Calculated properties

AgNb₃O₈ (#15) | DFT-r2SCAN | cell volume (Z = 4) 602.4 Å³
C₁₄H₁₅IO₄S (#2) | r²SCAN+rVV10 | cell volume 717.5 Å³ | number of atoms in the cell 70
ordered Zr₀.₇₅Hf₀.₂₅O₂ (#123) | DFT-r2SCAN | unit cell volume (12 atoms) 131.2 Å³
Fe₂NBr (#33) | r²SCAN+rVV10 | cell volume V 264.5 Å³ | number of atoms in the cell 16 | volume per atom 16.53 Å³
Na₄Pd₃AuPb₄ (#21) | PET-OMat-S (machine-learned potential) | cell volume V 564.5 Å³ | number of atoms in the cell 24
MgSc₂O₄ (#160) | SCAN+rVV10 | unit cell volume (hexagonal axes, 42 atoms) 494.3 Å³
La₆PdIn₂ (#189) | DFT-PBEsol | unit cell volume 268.3 Å³ | number of formula units Z 1
ordered Ba₀.₅Sr₀.₅Si₂ (#10) | DFT (LDA) | unit cell volume 140.1 Å³ | number of atoms in the cell 6 | volume per atom 23.36 Å³
PrCuGe (P63/mmc) | DFT-r2SCAN | conventional cell volume 127.3 Å³ | number of atoms in the cell 6
Sc₃Y₄BN₈ (#156) | PET-OMAD-S (machine-learned potential) | cell volume V 239.7 Å³ | number of formula units Z 1
C₈H₂₀Cl₃NPd (#71) | r²SCAN+rVV10 | unit cell volume 1346 Å³ | number of formula units Z 4
Ta₄Nb₃VW₄Mo₄ (#38) | DFT-r2SCAN | volume of the conventional unit cell (Z = 2) 527.8 Å³
LiSr₄B₃N₆ (#229) | DFT-r2SCAN | unit cell volume 414.0 Å³ | number of formula units Z 2
TmPd₂Sb (#225) | DFT-PBE | volume of the conventional unit cell 309.9 Å³ | number of formula units Z 4 | volume per atom 19.37 Å³
TaTiSi (#129) | DFT (LDA) | volume of the unit cell 95.60 Å³ | number of atoms in the cell 6
KAuS₂ (#12) | DFT-r2SCAN | unit cell volume (8 atoms) 222.9 Å³